orthorhombic cesium lithium yttrium sulfide (CsLiY2S4) in Cmcm, #63 | r2SCAN+rVV10 | hole mass (along c): 0.90 m_e | hole mass (along a): 1.7 m_e | hole mass (along b): 3.4 m_e
Mg5GaSn in P4/mmm | DFT (r2SCAN) | density of states within about 0.2 eV of the Fermi level: 0.265 states/eV per atom